First-principles data

compound	symmetry	system	method	isomer shift (IS) at the Eu site relative to EuF$_{3}$ [mm/s]	quadrupole coupling eQV_zz at the Eu site [mm/s]	electric field gradient (EFG) V$_{zz}$ at europium nuclei [×10²¹ V/m²]	asymmetry parameter of the electric field gradient at Eu
SrEuGeSe4	Ama2	151Eu Mössbauer spectrum	r2SCAN+rVV10	-12.7	-17.56	-14.0	0.16